Computed values

monoclinic In2Se3 in Cc by HSE06 with spin–orbit coupling → thermopower S (undoped, T = 900 K) -597 uV/K
hexagonal TiBaS3 in P6_3/mmc by r2SCAN with spin–orbit coupling (remark: The undoped crystal's own electrons and holes change the coefficient by 10 μV/K or more up to 10²⁰ per cm³ at 300 K, up to 10²⁰ at 600 K and up to 10²¹ at 900 K, and the second set's often at heavier doping and lower temperature too. Those values, of which some even have their sign reversed, hang on the overlap, and on giving electrons and holes the same relaxation time. r2SCAN can close a real gap. HSE06 gives these bands a gap of 0.17 eV) → thermoelectric power of the undoped crystal parallel to the a axis at 300 K 50 uV/K, thermoelectric power of the undoped crystal parallel to the a axis at 600 K 91 uV/K, thermoelectric power of the undoped crystal parallel to the a axis at 900 K 135 uV/K, Seebeck coefficient S_c of the undoped material at 300 K -78 uV/K, Seebeck coefficient S_c of the undoped material at 600 K -129 uV/K, Seebeck coefficient S_c of the undoped material at 900 K -126 uV/K
orthorhombic TiBa2Se3S in Immm by r2SCAN with spin–orbit coupling (remark: The undoped crystal's own electrons and holes change the coefficient by 10 μV/K or more up to 10²⁰ per cm³ at 300 K, up to 10²⁰ at 600 K and up to 10²¹ at 900 K, and the second set's often at heavier doping and lower temperature too. Those values, of which some even have their sign reversed, hang on the gap, and on giving electrons and holes the same relaxation time. r2SCAN usually makes a gap too narrow. HSE06 gives these bands a gap of 0.36 eV) → thermoelectric power of the undoped crystal parallel to the a axis at 300 K -89 uV/K, thermoelectric power of the undoped crystal parallel to the a axis at 600 K -65 uV/K, thermoelectric power of the undoped crystal parallel to the a axis at 900 K -55 uV/K, Seebeck coefficient S_b of the undoped material at 300 K -43 uV/K, Seebeck coefficient S_b of the undoped material at 600 K -30 uV/K, Seebeck coefficient S_b of the undoped material at 900 K -28 uV/K
rhombohedral Ag6TeO6 in R-3 by r2SCAN with spin–orbit coupling (remark: The undoped crystal's own electrons and holes change the coefficient by 10 μV/K or more up to 10¹⁹ per cm³ at 600 K and up to 10²⁰ at 900 K, and the second set's often at heavier doping and lower temperature too. Those values, of which some even have their sign reversed, hang on the gap, and on giving electrons and holes the same relaxation time. r2SCAN usually makes a gap too narrow. HSE06 gives these bands a gap of 1.20 eV) → thermoelectric power of the undoped crystal parallel to the a axis at 300 K -310 uV/K, thermoelectric power of the undoped crystal parallel to the a axis at 600 K -180 uV/K, thermoelectric power of the undoped crystal parallel to the a axis at 900 K -147 uV/K, Seebeck coefficient S_c of the undoped material at 300 K -336 uV/K, Seebeck coefficient S_c of the undoped material at 600 K -220 uV/K, Seebeck coefficient S_c of the undoped material at 900 K -184 uV/K
tetragonal ordered GaSb0.75As0.25 in I-42m by HSE06 with spin–orbit coupling → thermopower S (undoped, T = 600 K) -325 uV/K, thermopower S (undoped, T = 900 K) -226 uV/K
Mg2Si2As3P in C2 by r2SCAN with spin–orbit coupling → Seebeck coefficient S of the undoped material in its most conductive direction at 900 K -288 uV/K, undoped Seebeck coefficient along the second-best conducting direction at 900 K -375 uV/K, 900 K undoped thermopower along the axis of third-highest σ -395 uV/K
hexagonal-diamond Ge by r2SCAN with spin–orbit coupling (remark: The undoped crystal's own electrons and holes change the coefficient by 10 μV/K or more up to 10¹⁹ per cm³ at 300 K, up to 10¹⁹ at 600 K and up to 10²⁰ at 900 K, and the second set's often at heavier doping and lower temperature too. Those values, of which some even have their sign reversed, hang on the gap, and on giving electrons and holes the same relaxation time. r2SCAN can close a real gap. HSE06 gives these bands a gap of 0.29 eV) → thermoelectric power of the undoped crystal parallel to the a axis at 300 K -94 uV/K, thermoelectric power of the undoped crystal parallel to the a axis at 600 K -117 uV/K, thermoelectric power of the undoped crystal parallel to the a axis at 900 K -134 uV/K, Seebeck coefficient S_c of the undoped material at 300 K 122 uV/K, Seebeck coefficient S_c of the undoped material at 600 K -54 uV/K, Seebeck coefficient S_c of the undoped material at 900 K -170 uV/K
orthorhombic ordered CdTe0.25Se0.75 in Pmm2 by r2SCAN with spin–orbit coupling (remark: The undoped crystal's own electrons and holes change the coefficient by 10 μV/K or more up to 10¹⁸ per cm³ at 900 K, and the second set's often at heavier doping and lower temperature too. Those values hang on the gap, and on giving electrons and holes the same relaxation time. r2SCAN usually makes a gap too narrow. HSE06 gives these bands a gap of 1.16 eV) → thermopower S (undoped, T = 600 K) -464 uV/K, thermopower S (undoped, T = 900 K) -320 uV/K
AuSeO3 in P-1 by r2SCAN with spin–orbit coupling (remark: The undoped crystal's own electrons and holes change the coefficient by 10 μV/K or more up to 10¹⁸ per cm³ at 900 K, and the second set's often at heavier doping and lower temperature too. Those values hang on the gap, and on giving electrons and holes the same relaxation time. r2SCAN usually makes a gap too narrow. HSE06 gives these bands a gap of 2.17 eV) → thermopower S (undoped, T = 600 K) -99 uV/K, thermopower S (undoped, T = 900 K) -55 uV/K
orthorhombic Ag3SbS4 in Pmn2_1 by r2SCAN with spin–orbit coupling (remark: The undoped crystal's own electrons and holes change the coefficient by 10 μV/K or more up to 10¹⁸ per cm³ at 600 K and up to 10¹⁹ at 900 K, and the second set's often at heavier doping and lower temperature too. Those values, of which some even have their sign reversed, hang on the gap, and on giving electrons and holes the same relaxation time. r2SCAN usually makes a gap too narrow. HSE06 gives these bands a gap of 1.20 eV) → thermoelectric power of the undoped crystal parallel to the a axis at 600 K -285 uV/K, thermoelectric power of the undoped crystal parallel to the a axis at 900 K -202 uV/K, Seebeck coefficient S_b of the undoped material at 300 K -762 uV/K, Seebeck coefficient S_b of the undoped material at 600 K -393 uV/K, Seebeck coefficient S_b of the undoped material at 900 K -267 uV/K
tetragonal ZnBa3ON2 in P4/mmm by HSE06 with spin–orbit coupling → thermopower S (undoped, T = 600 K) -316 uV/K, thermopower S (undoped, T = 900 K) -225 uV/K
orthorhombic MgBiO3 in Pnma by r2SCAN with spin–orbit coupling (remark: The undoped crystal's own electrons and holes change the coefficient by 10 μV/K or more up to 10²¹ per cm³ at 300 K, up to 10²¹ at 600 K and up to 10²¹ at 900 K, and the second set's often at heavier doping and lower temperature too. Those values hang on the overlap, and on giving electrons and holes the same relaxation time. r2SCAN can close a real gap. HSE06 gives these bands no gap) → Seebeck coefficient S_c of the undoped material at 300 K -92 uV/K, Seebeck coefficient S_c of the undoped material at 600 K -80 uV/K, Seebeck coefficient S_c of the undoped material at 900 K -56 uV/K